Computed values

Q: What does TASK give for ScBr2I [C2/m] (at a pressure of 2 GPa)?
A: The computed smallest direct gap is 2.669 eV.